Q: What does r²SCAN+U give for NbMnLaBaO6 [No. 1] (300 K)?
A: The phonon thermal conductivity along the a axis is 2.9 W/(m K), the κph ∥ b is 2.5 W/(m K) and the lattice thermal conductivity along the c axis is 2.5 W/(m K).

Q: What does r²SCAN+rVV10 give for MgCu2SiTe4 [No. 121] (300 K)?
A: The phonon thermal conductivity along the a axis is 6.5 W/(m K), the κph ∥ b is 6.5 W/(m K) and the lattice thermal conductivity along the c axis is 5.2 W/(m K).

Q: What does r²SCAN+rVV10 give for SnPbTl2 [No. 99]?
A: The formation energy from the elements is 0.03 eV atom⁻¹.

Q: What does PBEsol+DMFT give for the (001) surface of CoZrSi [No. 62] (10.6 Å thick)?
A: The calculated energy gap is 0.00 eV.

Task: estimate the r²SCAN with HSE06 band edges result for interstitial Ga (Ga_i) in Ga2Y4O9 [No. 14] (growth conditions giving the lowest defect formation energy) (remark: further charges may be stable).
Answer: defect formation energy at the valence band maximum (q = +3) -7.50 eV, defect formation energy at the valence band maximum (q = +2) -3.89 eV and defect formation energy at the valence band maximum (q = +1) -1.47 eV

Q: What does HSE06 give for C16H10Cl4O6Zn [No. 2]?
A: The calculated Eg^dir is 4.28 eV and the calculated Eg^SOC is 4.28 eV.

Task: estimate the r²SCAN+rVV10 result for CuOsCl6 [C2/m] (at 300 K).
Answer: phonon thermal conductivity along the a axis 2.6 W/(m K), κph ∥ b 0.68 W/(m K) and lattice thermal conductivity along the c axis 6.4 W/(m K)

Task: estimate the HSE06 result for strontium dialuminate (SrAl4O7) [No. 176].
Answer: calculated energy gap 6.29 eV
As measured, SrAl4O7 (C2/c) has an optical gap of 5.11 eV (powder, doped with 15% Dy3+, combustion synthesis, UV absorption).

Task: estimate the r²SCAN + SOC result for p-type carriers in hexagonal lanthanum trihydroxide.
Answer: Seebeck coefficient at 900 K and a carrier concentration of 1e+18 cm⁻³ 706 μV K⁻¹, Seebeck coefficient at 900 K and a carrier concentration of 1e+19 cm⁻³ 508 μV K⁻¹, Seebeck coefficient at 900 K and a carrier concentration of 1e+20 cm⁻³ 314 μV K⁻¹ and Seebeck coefficient at 900 K and a carrier concentration of 1e+21 cm⁻³ 146 μV K⁻¹

Task: estimate the r2SCAN result for IrDyGe [No. 62].
Answer: elastic stiffness constant C11 231 GPa, elastic stiffness constant C12 75.0 GPa, elastic stiffness constant C13 112 GPa, elastic stiffness constant C22 246 GPa, elastic stiffness constant C23 132 GPa and elastic stiffness constant C33 218 GPa

Q: What does r²SCAN+rVV10 give for non-crystalline (SnO2)0.74(HfO2)0.26 (remark: a learned potential made the glass)?
A: The amorphous limit of thermal conductivity (Cahill–Pohl) at 300 K is 0.94 W/(m K), the high-temperature minimum thermal conductivity (Cahill model) is 1.0 W/(m K), the compressional wave velocity is 4.91 km/s and the transverse speed of sound is 2.63 km/s.

Q: What does HSE06 + SOC give for p-type carriers in SnInAuS3 [No. 63]?
A: The Seebeck coefficient at 300 K and a carrier concentration of 1e+18 cm⁻³ is 464 μV K⁻¹, the Seebeck coefficient at 300 K and a carrier concentration of 1e+19 cm⁻³ is 271 μV K⁻¹, the Seebeck coefficient at 300 K and a carrier concentration of 1e+20 cm⁻³ is 105 μV K⁻¹ and the Seebeck coefficient at 300 K and a carrier concentration of 1e+21 cm⁻³ is 24 μV K⁻¹.

Task: estimate the r²SCAN+rVV10 result for TcIBr3 [No. 9].
Answer: abs(m_spin) on Tc (SOC) 1.93 μ_B

Q: What does r2SCAN give for GaLi3Fr2O4 [No. 72]?
A: The r2SCAN band gap without spin-orbit coupling is 4.04 eV.

Task: estimate the r2SCAN result for the (110) surface of Pb2Li2S3 [No. 12].
Answer: surface energy 0.33 J m⁻²

Q: What does optB88-vdW give for VHf2Si2Ge [No. 65]?
A: The D(E) averaged from about 0.2 eV below to about 0.2 eV above EF is 0.670 states/eV per atom.

Task: estimate the r2SCAN result for Mg4LaSr [No. 216].
Answer: real dielectric function ε1(633 nm) -13 and imaginary part of the relative permittivity at 633 nm 9.4

Task: estimate the r2SCAN result for alpha-divanadium pentoxide (+0.75% shear deformation between [010] and [100]).
Answer: average nearest-neighbor distance ⟨dNN⟩ 1.686 Å and distance from vanadium to the furthest atom in its first coordination sphere 2.028 Å

Task: estimate the r²SCAN+rVV10 shifted to the HSE06 gap result for Na3PaCl7 [Cm].
Answer: 589 nm refractive index along an indicatrix axis inclined at 26° to a 1.68, index of refraction at 589 nm for light polarized 50° from the c-axis 1.70 and refractive index along the b axis at 589 nm 1.70

Task: estimate the r2SCAN result for RhCuS2 [No. 11].
Answer: elastic shear modulus 28.2 GPa, tensile modulus 77.7 GPa, Poisson's ratio 0.38, theoretical density 5.31 g/cm³, bulk modulus 101 GPa and A^U 4.1

Task: estimate the r2SCAN result for PbNa3K2 [No. 166].
Answer: free-carrier plasma energy without interband screening 2.95 eV, minimum Drude plasma frequency over polarization directions 2.16 eV, ħω of the lowest plasmon 5.53 eV, interband absorption onset energy 0.37 eV, −Re(ε)/Im(ε) at a wavelength of 633 nm 0.75 and opaque-surface solar absorptance α_sol 40 %

Task: estimate the r²SCAN+rVV10 shifted to the HSE06 gap result for CdNdCsTe3 [No. 63] (remark: 4f levels left out).
Answer: calculated excess of the optical onset over the energy gap 0.16 eV, photon energy at which the direct absorption coefficient reaches 10 μm⁻¹ 2.77 eV, coefficient of direct absorption for 589 nm light 0.00 per μm and theoretical maximum power conversion efficiency of a 0.5 μm thick solar cell from direct absorption 15.1 %

Task: estimate the r2SCAN result for Zn3LaN3 [No. 194].
Answer: cell volume per atom 13.3 Å^3/atom

Q: What does r2SCAN give for ordered AuGa0.5Al1.5 [No. 115]?
A: The real dielectric function ε1(633 nm) is -4.4 and the imaginary part of the relative permittivity at 633 nm is 4.6.